Formula  Symmetry  Case  Functional  Work of cleavage [meV Å⁻²]  Directionally averaged tensile surface stress [N/m]
SnP$_{2}$O$_{6}$(100) surface  P2$_{1}$/c, monoclinic  Sn-terminated, with O beneath  r2SCAN+rVV10  15.5  0.3